Computed values

crystal & space group & method & remark & result & experiment \\
\hline
TbAuIn & P-62m & r2SCAN meta-GGA & 4f levels left out & hull distance 0.0 meV atom⁻¹; density of states at the Fermi level 0.34 per eV per atom; bare Sommerfeld coefficient 2.43 mJ/(mol K²); calculated density 11.42 g/cm^3; formation energy with SOC -0.885 eV atom⁻¹ & - \\
tetragonal Ga₄Cu₃PtLa₂ & P4̄m2 & r2SCAN meta-GGA & - & hull distance 33 meV atom⁻¹; E_coh 4.28 eV atom⁻¹; density of states at the Fermi level 0.60 per eV per atom; bare Sommerfeld coefficient 14.1 mJ/(mol K²); calculated density 8.41 g/cm^3; formation energy with SOC -0.615 eV atom⁻¹ & - \\
trigonal Rh₃Si₂ & P3̄m1 & r2SCAN meta-GGA & - & hull distance 0.0 meV atom⁻¹; E_coh 5.99 eV atom⁻¹; density of states at the Fermi level 0.23 per eV per atom; bare Sommerfeld coefficient 2.70 mJ/(mol K²); calculated density 8.79 g/cm^3 & - \\
monoclinic AuBa₃N & P2₁/m & r²SCAN+rVV10 & - & hull distance 88 meV atom⁻¹; E_coh 3.65 eV atom⁻¹; density of states at the Fermi level 0.50 per eV per atom; bare Sommerfeld coefficient 5.95 mJ/(mol K²); calculated density 5.70 g/cm^3; formation energy with SOC -0.591 eV atom⁻¹ & - \\
Ba12SrAu7 & R-3 & r2SCAN meta-GGA & - & hull distance 15 meV atom⁻¹; E_coh 3.08 eV atom⁻¹; density of states at the Fermi level 0.75 per eV per atom; bare Sommerfeld coefficient 35.6 mJ/(mol K²); calculated density 5.43 g/cm^3; formation energy with SOC -0.570 eV atom⁻¹ & - \\
tetradymite-type Hf₂PTe₂ & - & r²SCAN+rVV10 & - & hull distance 0.0 meV atom⁻¹; E_coh 5.56 eV atom⁻¹; density of states at the Fermi level 0.29 per eV per atom; bare Sommerfeld coefficient 3.40 mJ/(mol K²); calculated density 8.64 g/cm^3; formation energy with SOC -1.174 eV atom⁻¹ & - \\
hexagonal GaMoNbC & P6₃mc & r2SCAN meta-GGA & - & hull distance 52 meV atom⁻¹; E_coh 6.00 eV atom⁻¹; density of states at the Fermi level 0.53 per eV per atom; bare Sommerfeld coefficient 5.04 mJ/(mol K²); calculated density 8.12 g/cm^3 & - \\
tetragonal Zn₃Ir₄Ti & I4/mmm & r2SCAN meta-GGA & - & hull distance 31 meV atom⁻¹; E_coh 5.21 eV atom⁻¹; density of states at the Fermi level 0.33 per eV per atom; bare Sommerfeld coefficient 6.24 mJ/(mol K²); calculated density 15.27 g/cm^3; formation energy with SOC -0.493 eV atom⁻¹ & - \\
hexagonal Ga₂FeZr₆ & P6̄2m & r2SCAN meta-GGA & - & hull distance 40 meV atom⁻¹; E_coh 5.29 eV atom⁻¹; density of states at the Fermi level 0.96 per eV per atom; bare Sommerfeld coefficient 20.34 mJ/(mol K²); calculated density 6.89 g/cm^3 & - \\
monoclinic U₂InTl₃Se₆ & C2/m & r²SCAN+rVV10 & - & hull distance 36 meV atom⁻¹; E_coh 4.16 eV atom⁻¹; density of states at the Fermi level 0.28 per eV per atom; bare Sommerfeld coefficient 8.0 mJ/(mol K²); calculated density 8.00 g/cm^3; formation energy with SOC -0.951 eV atom⁻¹ & - \\
tetragonal Sn₄CoMg & P4/mmm & r2SCAN meta-GGA & - & hull distance 121 meV atom⁻¹; E_coh 3.19 eV atom⁻¹; density of states at the Fermi level 0.50 per eV per atom; bare Sommerfeld coefficient 7.08 mJ/(mol K²); calculated density 6.49 g/cm^3 & - \\
La4NiGa & P21/m & r2SCAN meta-GGA & - & hull distance 50 meV atom⁻¹; E_coh 4.18 eV atom⁻¹; density of states at the Fermi level 0.73 per eV per atom; bare Sommerfeld coefficient 10.26 mJ/(mol K²); calculated density 6.31 g/cm^3 & - \\
tetragonal Ti₉S₂ & I4₁/amd & r2SCAN meta-GGA & - & hull distance 21 meV atom⁻¹; E_coh 5.02 eV atom⁻¹; density of states at the Fermi level 0.78 per eV per atom; bare Sommerfeld coefficient 20.1 mJ/(mol K²); calculated density 4.64 g/cm^3 & - \\
cubic Zr₃ScN₄ & Pm3̄m & r2SCAN meta-GGA & - & hull distance 5 meV atom⁻¹; E_coh 7.06 eV atom⁻¹; density of states at the Fermi level 0.28 per eV per atom; bare Sommerfeld coefficient 5.28 mJ/(mol K²); calculated density 6.55 g/cm^3 & - \\
Ag5InGa2 & Immm & r2SCAN meta-GGA & - & hull distance 56 meV atom⁻¹; E_coh 2.78 eV atom⁻¹; density of states at the Fermi level 0.29 per eV per atom; bare Sommerfeld coefficient 5.44 mJ/(mol K²); calculated density 9.21 g/cm^3 & - \\
tetragonal PdRh₂Fe & P4/mmm & r2SCAN meta-GGA & - & hull distance 89 meV atom⁻¹; E_coh 4.96 eV atom⁻¹; density of states at the Fermi level 1.16 per eV per atom; bare Sommerfeld coefficient 10.92 mJ/(mol K²); calculated density 11.12 g/cm^3 & - \\
Rh2NiGe & Fm-3m & r2SCAN meta-GGA & - & hull distance 28 meV atom⁻¹; E_coh 5.18 eV atom⁻¹; density of states at the Fermi level 0.54 per eV per atom; bare Sommerfeld coefficient 5.12 mJ/(mol K²); calculated density 10.75 g/cm^3 & - \\
rhombohedral AlGaPdSr & R3m & r2SCAN meta-GGA & - & hull distance 100 meV atom⁻¹; E_coh 3.70 eV atom⁻¹; density of states at the Fermi level 0.52 per eV per atom; bare Sommerfeld coefficient 4.96 mJ/(mol K²); calculated density 5.24 g/cm^3 & - \\
Hf4NbSn3 & I4/mcm & r2SCAN meta-GGA & - & hull distance 12 meV atom⁻¹; E_coh 5.60 eV atom⁻¹; density of states at the Fermi level 0.66 per eV per atom; bare Sommerfeld coefficient 12.56 mJ/(mol K²); calculated density 11.4 g/cm^3; formation energy with SOC -0.400 eV atom⁻¹ & - \\
MgHf3Ru2 & P4/mmm & r2SCAN meta-GGA & - & hull distance 98 meV atom⁻¹; E_coh 6.05 eV atom⁻¹; density of states at the Fermi level 0.24 per eV per atom; bare Sommerfeld coefficient 3.36 mJ/(mol K²); calculated density 11.64 g/cm^3; formation energy with SOC -0.489 eV atom⁻¹ & - \\
Nb8Pt & I4/mmm & r2SCAN meta-GGA & - & hull distance 16 meV atom⁻¹; E_coh 6.56 eV atom⁻¹; density of states at the Fermi level 0.78 per eV per atom; bare Sommerfeld coefficient 16.65 mJ/(mol K²); calculated density 9.81 g/cm^3; formation energy with SOC -0.209 eV atom⁻¹ & - \\
monoclinic NiFe₃As₄ & Pm & r2SCAN meta-GGA & - & hull distance 32 meV atom⁻¹; E_coh 3.90 eV atom⁻¹; density of states at the Fermi level 0.23 per eV per atom; bare Sommerfeld coefficient 4.32 mJ/(mol K²); calculated density 7.77 g/cm^3 & - \\
orthorhombic Al₄Cu₂HfSc & Amm2 & r2SCAN meta-GGA & - & hull distance 45 meV atom⁻¹; E_coh 4.49 eV atom⁻¹; density of states at the Fermi level 0.49 per eV per atom; bare Sommerfeld coefficient 9.20 mJ/(mol K²); calculated density 5.93 g/cm^3; formation energy with SOC -0.422 eV atom⁻¹ & - \\
orthorhombic ZrMnRbS₃ & Cmcm & r2SCAN meta-GGA & - & hull distance 16 meV atom⁻¹; E_coh 4.65 eV atom⁻¹; density of states at the Fermi level 0.22 per eV per atom; bare Sommerfeld coefficient 3.06 mJ/(mol K²); calculated density 3.82 g/cm^3 & - \\
tetragonal AlGaZnNb & I4̄m2 & r2SCAN meta-GGA & - & hull distance 80 meV atom⁻¹; E_coh 3.89 eV atom⁻¹; density of states at the Fermi level 0.34 per eV per atom; bare Sommerfeld coefficient 3.16 mJ/(mol K²); calculated density 6.76 g/cm^3 & - \\
hexagonal VBaSe₃ & - & r2SCAN meta-GGA & - & hull distance 21 meV atom⁻¹; E_coh 4.31 eV atom⁻¹; density of states at the Fermi level 0.49 per eV per atom; bare Sommerfeld coefficient 5.70 mJ/(mol K²); calculated density 5.55 g/cm^3 & - \\
V2MoTe2Se4 & P3m1 & r²SCAN+rVV10 & - & hull distance 111 meV atom⁻¹; E_coh 4.16 eV atom⁻¹; density of states at the Fermi level 0.21 per eV per atom; bare Sommerfeld coefficient 4.41 mJ/(mol K²); calculated density 6.18 g/cm^3; formation energy with SOC -0.638 eV atom⁻¹ & - \\
tetragonal Pd₄Se & P4̄2₁c & r2SCAN meta-GGA & - & hull distance 0.0 meV atom⁻¹; E_coh 3.96 eV atom⁻¹; density of states at the Fermi level 0.45 per eV per atom; bare Sommerfeld coefficient 5.25 mJ/(mol K²); calculated density 10.6 g/cm^3 & density 10.74 g/cm³ (pycnometry) \\
rhombohedral Ga₆Zn₈Ag & R3̄ & r2SCAN meta-GGA & - & hull distance 134 meV atom⁻¹; E_coh 1.99 eV atom⁻¹; density of states at the Fermi level 0.30 per eV per atom; bare Sommerfeld coefficient 10.5 mJ/(mol K²); calculated density 6.89 g/cm^3 & - \\
LaEuPt2 & Amm2 & r2SCAN meta-GGA & - & hull distance 0.0 meV atom⁻¹; E_coh 5.54 eV atom⁻¹; density of states at the Fermi level 0.72 per eV per atom; bare Sommerfeld coefficient 6.76 mJ/(mol K²); calculated density 11.42 g/cm^3; formation energy with SOC -1.128 eV atom⁻¹ & - \\
monoclinic PtNi₈P₂ & Cm & r2SCAN meta-GGA & - & hull distance 107 meV atom⁻¹; E_coh 4.76 eV atom⁻¹; density of states at the Fermi level 0.78 per eV per atom; bare Sommerfeld coefficient 20.2 mJ/(mol K²); calculated density 9.74 g/cm^3; formation energy with SOC -0.241 eV atom⁻¹ & - \\
monoclinic InNi₂La₄Ge₄ & C2/m & r2SCAN meta-GGA & - & hull distance 22 meV atom⁻¹; E_coh 4.71 eV atom⁻¹; density of states at the Fermi level 0.42 per eV per atom; bare Sommerfeld coefficient 10.8 mJ/(mol K²); calculated density 7.15 g/cm^3 & - \\